Q: What does PET-OMat-S (machine-learned potential) give for NiNbMn2Ta2 (C2/m, no. 12)?
A: The volume of the conventional unit cell is 173.7 Å³, the number of formula units Z is 2 and the volume per atom is 14.47 Å³.

Task: estimate the LDA result for CrFePt2Ni4 (Pmmm).
Answer: volume of the conventional unit cell 92.76 Å³ and number of atoms in the cell 8

Q: What does PBEsol give for hcp iridium?
A: The volume of the conventional unit cell (2 atoms) is 28.30 Å³.

Q: What does r2SCAN+D3(BJ) give for C5H8Te3 (C2/c, no. 15)?
A: The volume of the conventional unit cell is 962.8 Å³ and the number of atoms in the cell is 64.

Q: What does HSE06 give for Ba3SSe2 (P-3m1)?
A: The volume of the conventional unit cell is 211.6 Å³, the number of formula units Z is 1 and the volume per atom is 35.26 Å³.

Task: estimate the LDA result for B2 IrY (Pm-3m, no. 221).
Answer: volume of the conventional unit cell 37.69 Å³ and number of atoms in the cell 2

Q: What does r²SCAN give for Fe7Zr4Si (Pnnm, no. 58)?
A: The volume of the conventional unit cell is 357.6 Å³ and the number of atoms in the cell is 24.

Task: estimate the r²SCAN result for Y4AsS2 (Cmcm).
Answer: volume of the conventional unit cell 658.3 Å³, number of atoms in the cell 28 and volume per atom 23.51 Å³

Task: estimate the LDA result for SrTiPt2Ga (I-4m2).
Answer: volume of the conventional unit cell 191.7 Å³, number of atoms in the cell 10 and volume per atom 19.17 Å³

Task: estimate the LDA result for 9R-ZnS (R3m).
Answer: volume of the conventional unit cell (hexagonal axes) 336.8 Å³ and number of atoms in the cell 18

Q: What does r2SCAN+rVV10 give for Cu3Ni (Cmmm, no. 65)?
A: The volume of the conventional unit cell (Z = 2) is 87.92 Å³.

Q: What does r²SCAN give for Mo4W2C5Si (P3m1, no. 156)?
A: The volume of the conventional unit cell is 132.8 Å³, the number of formula units Z is 1 and the volume per atom is 11.07 Å³.

Q: What does PBEsol give for SnPdY (P-62m, no. 189)?
A: The volume of the conventional unit cell (Z = 3) is 190.0 Å³.

Task: estimate the PET-OMAD-S (machine-learned potential) result for Sc5C (R-3m, no. 166).
Answer: volume of the conventional unit cell (hexagonal axes, 18 atoms) 370.9 Å³

Task: estimate the r²SCAN result for Au6MgCa (P4/mmm, no. 123).
Answer: volume of the conventional unit cell 147.8 Å³ and number of formula units Z 1

Q: What does PBEsol give for Pb2Zn2SeTe3 (P-4m2)?
A: The volume of the conventional unit cell is 269.4 Å³ and the number of formula units Z is 1.

Task: estimate the PBEsol result for AgCu2F3 (P-3m1, no. 164).
Answer: volume of the conventional unit cell 71.65 Å³ and number of atoms in the cell 6

Q: What does PBEsol give for SnTiSr2O6 (P4/mmm, no. 123)?
A: The volume of the conventional unit cell is 126.2 Å³ and the number of formula units Z is 1.

Q: What does GFN1-xTB (tight binding) give for Al2Ga3P5 (R3m, no. 160)?
A: The volume of the conventional unit cell (hexagonal axes) is 660.7 Å³ and the number of formula units Z is 3.

Task: estimate the r²SCAN result for Ti2Pb3O7 (I4/mmm, no. 139).
Answer: volume of the conventional unit cell (24 atoms) 319.2 Å³ and volume per atom 13.30 Å³

Task: estimate the r²SCAN result for La5Ge3C (P63/mcm, no. 193).
Answer: volume of the conventional unit cell (18 atoms) 493.0 Å³

Task: estimate the HSE06 result for Tl2BaS4 (Cccm, no. 66).
Answer: volume of the conventional unit cell (Z = 4) 822.6 Å³ and volume per atom 29.38 Å³

Task: estimate the PET-OMat-S (machine-learned potential) result for MgRuPtAl (F-43m).
Answer: volume of the conventional unit cell 231.7 Å³ and number of formula units Z 4

Q: What does PBEsol give for HgBa2B2O6 (R-3m, no. 166)?
A: The volume of the conventional unit cell (hexagonal axes, 33 atoms) is 459.1 Å³ and the volume per atom is 13.91 Å³.